{"formula": "Nb3CS2", "sg": "R-3m, rhombohedral", "xc": "r2SCAN", "theoretical VBM–CBM gap [eV]": 0.00}
{"formula": "Ni2ZrAl", "sg": "P63/mmc, hexagonal", "xc": "r2SCAN", "magnetic moment per atom [μB/atom]": 0.00}